Compound, Space group, Theory, Result
indium antimonate(011) surface, No. 14, "HSE06, with the vacuum from r2SCAN+rVV10", surface ionization potential from the HSE06 hybrid functional 8.91 eV; HSE06 electron affinity of the most stable surface 6.46 eV
Ir2ZrThSb2(010) surface, No. 31, "HSE06, with the vacuum from r2SCAN+rVV10", surface ionization potential from the HSE06 hybrid functional 3.60 eV; depth of the HSE06 conduction band minimum below the vacuum level 1.99 eV